DFT results

Crystal, Symmetry, Method, Remark, Magnetic moment per formula unit [μB]
Ni8O9, I4/mmm, r2SCAN+U, the magnetic order is undecided, 2.39
TaRhPt, Pnma, r2SCAN, -, 0.00
Li3CrPu2S6, C2/m, r2SCAN, -, 0.00
Fe2Ni3Al, Cmcm, r2SCAN, -, 7.11
ThPtP, I4_1md, PBEsol, -, 0.00
Ti4Cu8Zn3Al, Pm-3m, r2SCAN, -, 0.00
Ag2GaBSe4, I-4, r2SCAN, -, 0.00
RuTaO5, P2_1/c, r2SCAN, -, 0.00
Ba3HgTl, Cmcm, r2SCAN+rVV10, -, 0.00
BaCuAs, P6_3/mmc, r2SCANh, -, 0.00
YNiAl2, Cmcm, PBE, -, 0.00
BiFe2AlO6, R3, r2SCAN, -, 0.00
Cu2PdCo4Ni, P4/mmm, LDA, another spin order may be lower, 7.32
KNaHfO3, C2/c, r2SCAN, -, 0.00
Cs2Fe2HfO3(PO4)2, R32, r2SCAN+U, -, 0.00
Hf3FeCo2, P-3m1, PBEsol, another spin order may be lower, 1.90
CdAlI4, P-1, HSE06+D3, -, 0.00
Fe3Ga, Immm, r2SCAN, -, 7.6
Co2SeCl2, I-4m2, r2SCAN, -, 0.00
C15 NaPt2, Fd-3m, r2SCAN, -, 0.00
GdPdAl3, I4mm, r2SCAN, -, 0.00
K3Cu2S3, P-62m, r2SCAN, -, 0.00
MgZrCo4, F-43m, PBEsol, -, 3.2
KMnCl3, P2_1/m, PBEsol, not the ground state, 5.0